formula  symmetry  system  theory  computed band gap [eV]
La2Zr2O7  Fd-3m  +2.4% biaxial strain in the (111) plane, other dimensions held  SCAN+rVV10  4.5
trigonal LuCuS2  P3m1  -  HSE06 with spin-orbit coupling  2.4